Sr3Ni7N4 (Immm, #71) / r²SCAN / Ni 3d electron count per atom (filled states): 8.7 / barycentre of the filled part of the Ni 3d band referenced to the Fermi energy: -1.91 eV / N 2p electron count per atom (filled states): 4.5 / barycentre of the filled part of the N 2p band referenced to the Fermi energy: -5.05 eV
K2AuAsS4 (P21/m, #11) / r2SCAN+rVV10 / K 3p electron count per atom (filled states): 6.0 / potassium 3p band centre (filled states only, valence band top at zero): -13.15 eV / Au 5d electron count per atom (filled states): 9.6 / gold 5d band centre (filled states only, valence band top at zero): -3.17 eV / As 4s electron count per atom (filled states): 1.4 / arsenic 4s band centre (filled states only, valence band top at zero): -13.14 eV
CaYAgZn (P4mm) / r²SCAN / bulk modulus: 50 GPa
Dy2Cu2In (P4/mbm) / r²SCAN / L* (CIELAB colour): 74 / redness (a*): 7 / yellowness (b*): 0.00 / C* value in CIELAB color space: 7
C4H10Cl4NbS2 (P21, #4) / HSE / size of the largest magnetic moment inside any niobium atomic sphere: 0.58 μB
Ag3NbSe4 (P-43m, #215), at 300 K / r2SCAN+rVV10 / κL: 1.8 W/(m K) / lattice thermal conductivity without isotope scattering: 1.8 W/(m K) / κL at 100 nm grain size: 1.1 W/(m K) / phonon thermal diffusivity Dph: 1.3 mm²/s / heat capacity at constant volume (Cv): 1.37 MJ/(m³ K) / heat-capacity-weighted anharmonic phonon linewidth as a percentage of frequency: 2.8
HoYRu2B4 (Pmn21, #31) / r²SCAN / V/N: 12.3 Å³/atom
ZrSnO4 (Cmmm, #65), p-type transport / r2SCAN with spin–orbit coupling / thermoelectric power at 600 K and a carrier density of 1e+18 cm⁻³: 661 μV/K / thermoelectric power at 600 K and a carrier density of 1e+19 cm⁻³: 463 μV/K / thermoelectric power at 600 K and a carrier density of 1e+20 cm⁻³: 270 μV/K / thermoelectric power at 600 K and a carrier density of 1e+21 cm⁻³: 108 μV/K